Calculated properties

r²SCAN shifted to the HSE06 gap run on monoclinic KNbO(P2O7) (space group P2_1/c, #14) finished: direct absorption onset at α = 1 μm⁻¹ = 5.19 eV, computed absorption onset relative to the band gap = 0.00 eV, direct absorption onset at α = 10 μm⁻¹ = 5.23 eV, coefficient of direct absorption for 589 nm light = 0.00 per μm, ideal PCE at 0.5 μm absorber thickness (direct transitions only) = 0.0 %